Calculated properties

With r²SCAN, we obtain for InNiMg (Fddd, no. 70) an energy above hull of 0.0 meV/atom, a cohesive energy of 3.14 eV/atom, a states at Fermi level of 0.25 per eV per atom, an unenhanced Sommerfeld coefficient of 1.74 mJ/(mol K²) and a density of 6.39 g/cm³.
With r²SCAN, we obtain for FeK2C4O4 (Fddd, no. 70) a vibrational entropy (50 K) of 45 J/(mol K), a vibrational entropy (100 K) of 112 J/(mol K), a vibrational entropy (200 K) of 210 J/(mol K), a vibrational entropy (298 K) of 283 J/(mol K), a vibrational entropy (600 K) of 433 J/(mol K) and a vibrational entropy (1000 K) of 559 J/(mol K).
With PBEsol+DMFT, we obtain for C15 Cr2Ti (+1.2% axial strain in the [111] direction) an electronic heat capacity coefficient γ of 4.497 mJ/(mol K²).
With r²SCAN, we obtain for TiSc4N5 (I4/mmm, no. 139) a vibrational entropy (50 K) of 2 J/(mol K), a vibrational entropy (100 K) of 20 J/(mol K), a vibrational entropy (200 K) of 84 J/(mol K), a vibrational entropy (298 K) of 149 J/(mol K), a vibrational entropy (600 K) of 297 J/(mol K) and a vibrational entropy (1000 K) of 419 J/(mol K).
Calculations on AlCoFe6 (P4/mmm, no. 123) with r²SCAN yield an energy above hull of 23 meV/atom, a cohesive energy of 4.68 eV/atom, a states at Fermi level of 0.39 per eV per atom, an unenhanced Sommerfeld coefficient of 7.36 mJ/(mol K²) and a density of 7.37 g/cm³.
With r²SCAN, we obtain for Ga2Pt2Sr (P4/nmm, no. 129) an energy above hull of 0.0 meV/atom, a cohesive energy of 4.70 eV/atom, a states at Fermi level of 0.48 per eV per atom, an unenhanced Sommerfeld coefficient of 5.65 mJ/(mol K²), a density of 10.36 g/cm³ and a formation energy with spin-orbit coupling of -0.907 eV/atom.
With r²SCAN, we obtain for Y4Rh7Ga6 (Im-3m) an energy above hull of 24 meV/atom, a cohesive energy of 5.10 eV/atom, a states at Fermi level of 0.55 per eV per atom, an unenhanced Sommerfeld coefficient of 21.9 mJ/(mol K²) and a density of 8.45 g/cm³.
Calculations on CrTi3B4 (Pm, no. 6) with r²SCAN yield an energy above hull of 73 meV/atom, a cohesive energy of 6.08 eV/atom, a states at Fermi level of 0.38 per eV per atom, an unenhanced Sommerfeld coefficient of 7.12 mJ/(mol K²) and a density of 4.99 g/cm³.
Calculations on V3SrBa2O9 (P-3m1, no. 164) with PBEsol+DMFT (remark: doubtful: the run may have ended in a false, metastable or unconverged electronic or spin state) yield an electronic heat capacity coefficient γ of 22.92 mJ/(mol K²).
With r²SCAN, we obtain for Zn3Ag4CaSr2 (P-4m2, no. 115) an energy above hull of 77 meV/atom, a cohesive energy of 2.37 eV/atom, a states at Fermi level of 0.52 per eV per atom, an unenhanced Sommerfeld coefficient of 12.3 mJ/(mol K²) and a density of 5.89 g/cm³.
With r²SCAN, we obtain for AuLaO3 (Pbcm, no. 57) a vibrational entropy (50 K) of 11.0 J/(mol K), a vibrational entropy (100 K) of 36.0 J/(mol K), a vibrational entropy (200 K) of 82.0 J/(mol K), a vibrational entropy (298 K) of 119.0 J/(mol K), a vibrational entropy (600 K) of 196.5 J/(mol K) and a vibrational entropy (1000 K) of 257.5 J/(mol K).
Calculations on FeO2 (P4_2nm, no. 102) with PBEsol+DMFT yield an electronic heat capacity coefficient γ of 61.26 mJ/(mol K²).
With r2SCAN, harmonic, at constant volume, we obtain for Sc2LiO3 (C2/m, no. 12) a harmonic heat capacity at 298 K by r2SCAN of 119.4 J/(mol K).
With r2SCAN+rVV10, we obtain for Bi4Au3Nd3 (I-43d, no. 220) a vibrational entropy (50 K) of 95 J/(mol K), a vibrational entropy (100 K) of 224 J/(mol K), a vibrational entropy (200 K) of 384 J/(mol K), a vibrational entropy (298 K) of 481 J/(mol K), a vibrational entropy (600 K) of 654 J/(mol K) and a vibrational entropy (1000 K) of 781 J/(mol K).
With r²SCAN, we obtain for GaIr2CaSi (P4/nmm, no. 129) an energy above hull of 0.0 meV/atom, a cohesive energy of 5.67 eV/atom, a states at Fermi level of 0.29 per eV per atom, an unenhanced Sommerfeld coefficient of 3.45 mJ/(mol K²), a density of 10.07 g/cm³ and a formation energy with spin-orbit coupling of -0.877 eV/atom.
Calculations on YNi2B6 (Immm) with r²SCAN yield an energy above hull of 99 meV/atom, a cohesive energy of 6.01 eV/atom, a states at Fermi level of 0.29 per eV per atom, an unenhanced Sommerfeld coefficient of 6.12 mJ/(mol K²) and a density of 5.58 g/cm³.
Calculations on MgPd5Pt2 (Pbam) with r²SCAN yield an energy above hull of 20 meV/atom, a cohesive energy of 4.48 eV/atom, a states at Fermi level of 1.21 per eV per atom, an unenhanced Sommerfeld coefficient of 22.72 mJ/(mol K²), a density of 13.04 g/cm³ and a formation energy with spin-orbit coupling of -0.283 eV/atom.
Calculations on θ-CuAl2 with PBEsol yield an entropy at 298.15 K of 84.42 J/(mol K).
Calculations on Tl2Pt(CN)4 (P21/c) with r²SCAN yield a vibrational entropy (50 K) of 78 J/(mol K), a vibrational entropy (100 K) of 154 J/(mol K), a vibrational entropy (200 K) of 262 J/(mol K), a vibrational entropy (298 K) of 341 J/(mol K), a vibrational entropy (600 K) of 497 J/(mol K) and a vibrational entropy (1000 K) of 623 J/(mol K).
Calculations on AuSn with Sb on 1 of 10 Sn sites with r²SCAN yield a volume change on forming from the elements of 1.56 %, a heat of formation of -0.1736 eV/atom and an energy above competing phases of 0.0044 eV/atom.
Calculations on Sc3Rh4Si4 (Immm) with r²SCAN yield an energy above hull of 49 meV/atom, a cohesive energy of 5.86 eV/atom, a states at Fermi level of 0.44 per eV per atom, an unenhanced Sommerfeld coefficient of 11.3 mJ/(mol K²) and a density of 6.40 g/cm³.
Calculations on BiSn3 (P4/mmm, no. 123) with r2SCAN+rVV10 yield an energy above hull of 95 meV/atom, a cohesive energy of 3.14 eV/atom, a states at Fermi level of 0.57 per eV per atom, an unenhanced Sommerfeld coefficient of 5.36 mJ/(mol K²), a density of 7.94 g/cm³ and a formation energy with spin-orbit coupling of 0.101 eV/atom.
With r²SCAN, we obtain for AgSc3 (Immm, no. 71) an energy above hull of 49 meV/atom, a cohesive energy of 3.84 eV/atom, a states at Fermi level of 1.08 per eV per atom, an unenhanced Sommerfeld coefficient of 10.16 mJ/(mol K²) and a density of 4.53 g/cm³.
Calculations on CuIr2Ca8 (Cm, no. 8) with r²SCAN yield an energy above hull of 75 meV/atom, a cohesive energy of 3.35 eV/atom, a states at Fermi level of 0.45 per eV per atom, an unenhanced Sommerfeld coefficient of 11.8 mJ/(mol K²), a density of 3.93 g/cm³ and a formation energy with spin-orbit coupling of -0.172 eV/atom.
Calculations on ZrCu2TeSeS (C2/m, no. 12) with r²SCAN yield an energy above hull of 76 meV/atom, a cohesive energy of 4.34 eV/atom, a states at Fermi level of 0.04 per eV per atom, an unenhanced Sommerfeld coefficient of 0.60 mJ/(mol K²), a density of 5.96 g/cm³ and a formation energy with spin-orbit coupling of -0.803 eV/atom.
With PBEsol+DMFT, we obtain for Al3Zn2NiY3 (P-62m, no. 189) (-2% axial strain in the [0001] direction) an electronic heat capacity coefficient γ of 14.823 mJ/(mol K²).
Calculations on RuFe2Cr (I4/mmm, no. 139) with PBEsol+DMFT yield an electronic heat capacity coefficient γ of 21.192 mJ/(mol K²).
Calculations on Cu2TlInSe4 (I-4) with PET-OMAD-S (machine-learned potential) yield a mean linear thermal expansion coefficient at 300 K of 7.527 10⁻⁶/K, a mean Grüneisen parameter at 300 K of 0.798, a heat capacity at constant pressure at 300 K of 193.12 J/(mol K) and an entropy at 298.15 K of 334.72 J/(mol K).
Calculations on Eu2BrClF2 (P4mm, no. 99) with r²SCAN yield an isochoric heat capacity (50 K) of 51.6 J/(mol K), an isochoric heat capacity (100 K) of 99.0 J/(mol K), an isochoric heat capacity (200 K) of 132.0 J/(mol K), an isochoric heat capacity (298 K) of 141.0 J/(mol K), an isochoric heat capacity (600 K) of 147.6 J/(mol K) and an isochoric heat capacity (1000 K) of 148.8 J/(mol K).
Calculations on PtAsBr (P4_2/mmc, no. 131) with r2SCAN+rVV10 yield an energy above hull of 34 meV/atom, a cohesive energy of 3.97 eV/atom, a states at Fermi level of 0.17 per eV per atom, an unenhanced Sommerfeld coefficient of 1.20 mJ/(mol K²), a density of 7.94 g/cm³ and a formation energy with spin-orbit coupling of -0.399 eV/atom.
Calculations on PdPtZr6 (Pm-3, no. 200) with PBEsol+DMFT yield an electronic heat capacity coefficient γ of 24.160 mJ/(mol K²).
Calculations on MgHf (R-3m) with r²SCAN yield an energy above hull of 41 meV/atom, a cohesive energy of 4.00 eV/atom, a states at Fermi level of 0.54 per eV per atom, an unenhanced Sommerfeld coefficient of 2.52 mJ/(mol K²), a density of 7.39 g/cm³ and a formation energy with spin-orbit coupling of 0.032 eV/atom.